First-principles data

Task: estimate the r²SCAN result for SrCuVSe3 (P21/m, No. 11).
Answer: mean Bader effective charge Q_B of Sr 1.51 e, mean Bader effective charge Q_B of Cu 0.34 e, mean Bader effective charge Q_B of V 1.38 e and mean Bader effective charge Q_B of Se -1.08 e

Task: estimate the r²SCAN result for Fe3Rh3Pd2 (Immm, No. 71).
Answer: avg. Bader vol. (Fe) 10.3 Å³, avg. Bader vol. (Rh) 16.6 Å³ and avg. Bader vol. (Pd) 15.4 Å³

Q: What does PBEsol on HSE06 bands with spin–orbit coupling give for ordered AlP0.5As0.5 (P-4m2, No. 115)?
A: The μ_n (directional avg., T = 300 K) is 485.2 cm² V⁻¹ s⁻¹, the electron mobility in the ab plane at 300 K is 515.0 cm² V⁻¹ s⁻¹, the electron mobility (∥ c, 300 K) is 425.6 cm² V⁻¹ s⁻¹, the mean μ_e in the strained plane at 300 K is 470.3 cm² V⁻¹ s⁻¹, the out-of-plane electron mobility at 300 K under in-plane strain is 515.0 cm² V⁻¹ s⁻¹ and the 300 K hole mobility μ_p, avg. over crystal directions is 162.1 cm² V⁻¹ s⁻¹.

Task: estimate the r2SCAN+D4 result for BaSiSe3 (C2/m, No. 12).
Answer: minimum optical phonon frequency ω_min at the Γ point (imaginary modes negative) 37.19 cm^-1, ε_∞ (isotropic average) 5.458 and static refractive index n(0) averaged over directions 2.336

Q: What does GGA-PBEsol give for ordered Mg0.5Zn0.5Te (Pmc21, No. 26) (remark: without LO-TO splitting)?
A: The highest-frequency Γ mode without LO–TO splitting is 258 cm^-1.

Q: What does r²SCAN give for Ca5Cu2Rh2O12 (P1, No. 1)?
A: The theoretical VBM–CBM gap is 0.00 eV.

Q: What does r²SCAN give for MgPd2Al2 (P4/mbm)?
A: The per-atom electron population of the occupied Pd(4d) states is 9.4, the centroid of the occupied Pd 4d PDOS (E_F = 0) is -4.19 eV, the per-atom electron population of the occupied Al(3p) states is 2.5 and the centroid of the occupied Al 3p PDOS (E_F = 0) is -3.81 eV.

Q: What does r2SCAN+rVV10 give for a BaO2 (001)/GeSe (001) stack?
A: The work of separation W_sep is 0.44 J/m2, the closest atomic contact across the interface is 1.68 Å and the interface dipole potential step ΔV is 1.21 eV.

Task: estimate the r²SCAN result for ordered In0.25Ga0.5Al0.25Sb0.5As0.5 (Cm, No. 8) (remark: without LO-TO splitting).
Answer: highest-frequency Γ mode without LO–TO splitting 336 cm^-1

Q: What does r2SCAN+rVV10 with HSE06 band edges give for BaGeF6 (11-20) deposited on SrCuAs (0001)?
A: The valence-band offset (BaGeF6 minus SrCuAs) is -7.80 eV and the conduction-band offset (BaGeF6 minus SrCuAs) is 0.232 eV.

Task: estimate the r²SCAN result for KNbF6 (P42/mcm, No. 132).
Answer: electron effective mass 40.00 m_0

Q: What does HSE06 with spin–orbit coupling give for holes in Sr2GeF8 (C2/m)?
A: The Seebeck coefficient S at T = 900 K and doping concentration 1e+18 cm⁻³ is 808 uV/K, the Seebeck coefficient S at T = 900 K and doping concentration 1e+19 cm⁻³ is 610 uV/K, the Seebeck coefficient S at T = 900 K and doping concentration 1e+20 cm⁻³ is 411 uV/K and the Seebeck coefficient S at T = 900 K and doping concentration 1e+21 cm⁻³ is 214 uV/K.

Task: estimate the GGA-PBEsol result for a neutral Ni antisite on the Fe site (NiFe) (next to 4 Co and 4 Ni) in Fe4Co3Ni (Pmmm, No. 47) (32 atoms/cell).
Answer: near-Fermi-level density of states (DOS, window half-width ≈ 0.4 eV) 0.932 states/eV per atom, electron spin polarization in an energy window around E_F -65.67 %, total spin magnetic moment of the cell 64.66 μ_B and largest local spin magnetic moment μ_spin 2.766 μ_B

Task: estimate the HSE result for CaLuZn4 (F-43m, No. 216) (remark: doubtful: it includes the strain energy of another functional's geometry).
Answer: E_f -0.26 eV atom⁻¹

Task: estimate the r2SCAN+rVV10 result for Sr4OI6 (P63mc, No. 186).
Answer: Sr c-axis RMS displacement at 298 K 0.123 Å, rms vibrational amplitude of strontium in a direction perpendicular to c at 298 K 0.130 Å, O c-axis RMS displacement at 298 K 0.114 Å, rms vibrational amplitude of oxygen in a direction perpendicular to c at 298 K 0.110 Å, I c-axis RMS displacement at 298 K 0.137 Å and rms vibrational amplitude of iodine in a direction perpendicular to c at 298 K 0.132 Å

Q: What does r²SCAN give for Pt9CuAl2 (P4/mmm, No. 123)?
A: The CIE L* is 85, the color coordinate a* is -2, the CIELAB b* is 1 and the chroma (C*_ab) is 2.

Task: estimate the rev-vdW-DF2 result for ZrNiAs (Cmcm, No. 63).
Answer: volume per atom 16.8 Å³/atom

Task: estimate the r2SCAN+rVV10 result for Cs2ThI5Cl (I4mm, No. 107).
Answer: theoretical smallest valence-to-conduction band separation at the same k-point 3.37 eV and theoretical band gap in the presence of spin-orbit coupling 3.12 eV

Task: estimate the HSE result for the B-S pair (BC–SC) in cubic diamond (C).
Answer: total magnetization for charge state q = +1 0 μ_B, total magnetization for charge state q = 0 1 μ_B and total magnetization for charge state q = -1 0 μ_B

Task: estimate the HISS result for In3Al3NP5 (P3m1, No. 156) (at 1.5 GPa).
Answer: volume per atom 20.6 Å³/atom

Task: estimate the r²SCAN result for PbLa2F8 (C2/m, No. 12).
Answer: per-atom electron population of the occupied Pb(6s) states 1.9, normalized first moment of the occupied Pb 6s projected density of states about the VBM -3.93 eV, per-atom electron population of the occupied Pb(6p) states 0.6, normalized first moment of the occupied Pb 6p projected density of states about the VBM -3.19 eV, per-atom electron population of the occupied La(5d) states 0.9 and normalized first moment of the occupied La 5d projected density of states about the VBM -3.10 eV

Q: What does r2SCAN+U give for CoCO3 (Pnma) (at 300 K)?
A: The phonon thermal conductivity along the a axis is 6.5 W/(m·K), the lattice thermal conductivity along the b axis is 7.2 W/(m·K) and the lattice thermal conductivity along [001] is 6.0 W/(m·K).

Q: What does HSE06 with spin–orbit coupling give for holes in the valence band of InB5O8(OH)2 (C2, No. 5) (remark: The holes are so heavy that they may hop rather than move in bands, which the calculation assumes)?
A: The Seebeck coefficient S at T = 900 K and doping concentration 1e+18 cm⁻³ is 861 uV/K, the Seebeck coefficient S at T = 900 K and doping concentration 1e+19 cm⁻³ is 663 uV/K, the Seebeck coefficient S at T = 900 K and doping concentration 1e+20 cm⁻³ is 465 uV/K and the Seebeck coefficient S at T = 900 K and doping concentration 1e+21 cm⁻³ is 266 uV/K.

Task: estimate the r2SCAN-L result for MgHfRhGa (F-43m, No. 216).
Answer: E_f -0.52 eV atom⁻¹

Task: estimate the HSE06+BSE result for BaMgF4 (Cmcm, No. 63) (+3% uniaxial deformation along [010], cell otherwise fixed).
Answer: binding energy E_bind of the lowest momentum-direct exciton 1.483 eV, lowest optically allowed excitonic transition energy 7.688 eV and refractive index at 589 nm including excitonic effects 1.531
As measured, unstrained BaMgF4 (Cmc21) has a refractive index of 1.4604 (at 1064 nm, along c).

Task: estimate the r2SCAN+rVV10 result for InGeSiP (Pmn21, No. 31) (remark: without LO-TO splitting).
Answer: highest-frequency Γ mode without LO–TO splitting 459 cm^-1

Task: estimate the r2SCAN with HSE06 band edges result for substitutional Li on the Sr site (LiSr) in Sr2InTaO6 (P21/c, No. 14).
Answer: zero-phonon energy for electron capture at a centre of charge 0 4.90 eV, Franck–Condon relaxation energy on electron trapping by the 0 charge state 1.17 eV, mean phonon energy E_ph for capture of an electron by the 0 charge state 47 meV, Huang–Rhys factor S (lower bound, electron capture, q = 0) 24.7, classical nonradiative multiphonon (NMP) barrier for electron capture in charge state 0 2.97 eV and luminescence band maximum for radiative capture of an electron by the defect with charge 0 3.73 eV

Q: What does r2SCAN+rVV10 shifted to the HSE06 gap give for KPdInCl6 (P312)?
A: The static index of refraction (electronic only) is 1.80, the high-frequency dielectric constant is 3.24, the refractive index at a wavelength of 589 nm is 1.85, the Δn(λ → ∞) is 0.044, the birefringence at 589 nm is 0.059 and the V_d is 17.

Q: What does r2SCAN with HSE06 band edges give for interstitial Sr (Sr_i) in Sr2ZnO3 (Pnma, No. 62) (growth conditions giving the lowest defect formation energy) (remark: further charges may be stable)?
A: The formation energy with the Fermi level at midgap is 4.25 eV.

Q: What does HSE give for Rb2XeF8 (Imm2)?
A: The theoretical VBM–CBM gap is 4.41 eV.

Task: estimate the HSE result for Tl3PrS3 (P21/m, No. 11) (remark: 4f levels left out).
Answer: theoretical smallest valence-to-conduction band separation at the same k-point 2.21 eV and theoretical band gap in the presence of spin-orbit coupling 1.97 eV

Task: estimate the GGA-PBEsol result for TaNbWSi6 (P2, No. 3).
Answer: resistivity ρ at 300 K 40.5 uOhm cm